DFT results

r2SCAN+D4 predicts that Bi3Se4 (space group R-3m) has a highest plasma frequency of any direction of 3.51 eV, a resistivity times mean free path of 31.4 10⁻¹⁶ Ω m², a resistivity times mean free path, along the best axis of 24.9 10⁻¹⁶ Ω m² and a resistivity times mean free path, along the worst axis of 65.5 10⁻¹⁶ Ω m².